Within r2SCAN, HfMn2Pt8 (space group C2/m) is found to have a plasma energy ħω_p of 2.28 eV, an rms band velocity at the Fermi level of 2.28 ×10⁵ m/s, a figure of merit ρ0λ of 24.6 ×10⁻¹⁶ Ω m², a ħω_p,min of 2.13 eV, a largest intraband plasma frequency of 2.48 eV and a resistivity scaling figure of merit ρλ for the best axis of 21.3 ×10⁻¹⁶ Ω m².
Within r2SCAN+rVV10, Bi3S4Cl (space group C2/m) is found to have an electron effective mass for density of states calculations of 0.18 m0, an effective density of states in the conduction band at 300 K of 1.9e+18 cm⁻³, an energy offset of the second conduction band from the first of 0.78 eV, a mh* of 0.38 m0, a DOS effective mass m*_DOS (holes) of 0.50 m0 and a NV (300 K) of 8.8e+18 cm⁻³.
TaW2Se4S2 (space group R3m) was studied in r2SCAN+rVV10, where its theoretical SOC-corrected band gap equals 0.00 eV.
strontium yttrium ruthenate (space group Fm-3m) was studied in r2SCAN, where its magnetization M equals 0.00 μ_B/atom.